Simulation summary

r²SCAN+rVV10 predicts that Mg₅O₃(TeO₃)₂ (R32, rhombohedral) has a magnetic moment of 0.00 μB per formula unit.

r2SCAN predicts that Y₂Pd₂O₇ (Fd3̄m, cubic) has a net magnetic moment of 0.00 μB/formula unit.

r²SCAN+rVV10 predicts that BaSrCl4 (Pmn21) has a total magnetic moment per formula unit of 0.00 μB.

r2SCAN gives BaMnF₄ (Cmc2₁, orthorhombic) a total magnetization of 0.00 μB per formula unit.

r2SCAN predicts that Lu₇AgGe₄O₂₀ (C2/c, monoclinic) has a magnetic moment per formula unit of 0.00 μB.

r2SCAN predicts that Ba₄Ge₄O₁₁ (Pmc2₁, orthorhombic) has a net moment per formula unit of 0.00 μB.

r2SCAN gives Lu₂Al₂S₂F₇ (I4/mmm, tetragonal) a magnetic moment of 0.00 μB/formula unit.

HSE06 gives Co₇Ag (Fm3̄m, cubic) (remark: another spin order may be lower) a total spin moment of 14.40 μB per formula unit.

PBEsol gives Cr₄AlN₃ (P6₃/mmc, hexagonal) (remark: another spin order may be lower) a magnetic moment of 6.01 μB/formula unit.

r²SCAN+rVV10 predicts that kotoite-type Mg₃(BO₃)₂ has a net moment of 0.00 μB/formula unit.

r²SCAN+U predicts that Nb9Cu6Pb6O (Immm) has a net magnetic moment of 0.00 μB/formula unit.

r²SCAN+rVV10 gives AgAlSnSe₄ (I4̄, tetragonal) a total spin moment of 0.00 μB per formula unit.

r2SCAN predicts that NiAs-type ZrTe has a magnetic moment of 0.00 μB per formula unit.

HSE06+D3 gives BeAl3As3I2 (C2221) a magnetic moment per formula unit of 0.00 μB.

r2SCAN predicts that Bi₂Co₃O₉ (I23, cubic) has a magnetic moment per formula unit of 3.00 μB.

r²SCAN+rVV10 gives Np₂H₂Br₃Cl (P3m1, trigonal) a total spin moment per formula unit of 4.0 μB.